DFT results

Pd3Cu3V2 (space group Fmmm, No. 69) / optB88-vdW (remark: another spin order may be lower) / net magnetic moment: 5.30 μB per formula unit
V4InGaC2 (space group P-6m2) / r2SCAN meta-GGA / net magnetic moment: 0.00 μB per formula unit
Cu3Co2Pt (space group Pm, No. 6) / DFT (PBEsol) (remark: another spin order may be lower) / net magnetic moment: 3.21 μB per formula unit
Mg2TeSe (space group I-42d, No. 122) / r²SCAN+rVV10 / net magnetic moment: 0.00 μB per formula unit